DFT results

## Mg2PtSn intermetallic in #123, Cu_Pt defect, substituted fraction x = 1/8
HSE06 results
remark: doubtful: it includes the strain energy of another functional's geometry
substitution energy: 1.79 eV